{"compound": "Na2ZrS3", "space_group": "C2/m", "method": "r2SCAN with spin–orbit coupling", "r2SCAN gap with the coupling [eV]": 2.14}